Calculated properties

crystal & symmetry & functional & remark & result \\
\hline
Cu2CrS4 & No. 111 & r2SCAN+rVV10 & - & hole mass (in the ab plane) 0.55 m_e; hole mass (along c) 37 m_e \\
CaIrGe & No. 14 & r²SCAN & - & states at the Fermi level 0.31 per eV per atom \\
La3ThPa2N6 & No. 12 & r²SCAN & - & mean Bader basin volume (La) 21.8 Å³; mean Bader basin volume (Th) 19.8 Å³; mean Bader basin volume (Pa) 17.4 Å³; mean Bader basin volume (N) 14.1 Å³ \\
Al-Hf-O-N glass (cation ratio Al:Hf = 55:45, N/(N+O) = 0.42) & - & r2SCAN+rVV10 & a learned potential made the glass & harmonic heat capacity (100 K) 0.130 J/(g K); harmonic heat capacity (150 K) 0.204 J/(g K); harmonic heat capacity (200 K) 0.268 J/(g K); harmonic heat capacity (250 K) 0.320 J/(g K); harmonic heat capacity (300 K) 0.359 J/(g K); harmonic heat capacity (400 K) 0.413 J/(g K) \\
C22H38N2O6S2 & No. 2 & r2SCAN+rVV10 & - & energy above hull 108 meV/atom; cohesive energy 4.47 eV/atom; density 1.37 g/cm³ \\
lanthanum vanadate (LaVO4) & No. 88 & r²SCAN & - & highest phonon frequency 913 cm-1; highest longitudinal phonon frequency at gamma 913 cm-1; mean phonon frequency 365 cm-1; Debye temperature of the mean phonon frequency 701 K; widest phonon gap 270 cm-1; zero point energy 67.9 meV/atom \\
barium triselenide (BaSe3) & No. 113 & r2SCAN+rVV10 & - & mean Bader charge (Ba) 1.45 e; mean Bader charge (Se) -0.48 e \\
Cu2PtSn & Pmmn & r²SCAN & - & width of hyperbolic range 0.00 eV; mean interband ε2 from 800 to 2500 nm 24 \\
CdInBr2F & No. 11 & r2SCAN+rVV10 & - & energy above hull 42 meV/atom; cohesive energy 2.91 eV/atom; density 4.94 g/cm³ \\
Ba2CaBi2 & No. 36 & r2SCAN+rVV10 & - & electron density of states mass 0.44 m_e; effective density of conduction states at 300 K 7.3e+18 per cm³; distance to the next conduction band 0.57 eV; hole mass 0.97 m_e; hole density of states mass 1.1 m_e; effective density of valence states at 300 K 2.8e+19 per cm³ \\
wurtz-stannite AgCd2GaSe4 & - & HSE & - & volume 27.1 Å³ per atom \\
MgFe2Ti2Sn(PO4)6 & No. 146 & r2SCAN+U & - & volume 12.7 Å³ per atom \\
MnFeO3 & No. 73 & r2SCAN+U & - & free path beyond which half of the heat is carried at 300 K by the Boltzmann equation in r2SCAN+U 81.7 nm; share of the heat-carrying phonons' scattering that is by four-phonon collisions at 300 K by the Boltzmann equation in r2SCAN+U 3.5 %; rise in the lattice thermal conductivity in r2SCAN+U at 300 K with one isotope of each element 0.07 % \\
Cs2Ag2SnS4 & No. 132 & r2SCAN+rVV10 & - & mean Bader basin volume (Cs) 37.4 Å³; mean Bader basin volume (Ag) 22.6 Å³; mean Bader basin volume (Sn) 16.3 Å³; mean Bader basin volume (S) 31.5 Å³ \\
GdTiGe & No. 139 & r²SCAN & - & highest phonon frequency 263 cm-1; mean phonon frequency 153 cm-1; Debye temperature of the mean phonon frequency 294 K; widest phonon gap 0 cm-1; zero point energy 28.5 meV/atom; isochoric specific heat at 298 K 0.256 J/(g K) \\
SrTiO3(100) (Pm-3m)/AlInN2(100) (Pmc2_1) [wurtzite (11-20)] interface & - & r2SCAN+rVV10 with HSE06 band edges & - & valence offset (film less substrate) -1.03 eV; conduction offset (film less substrate) -0.209 eV \\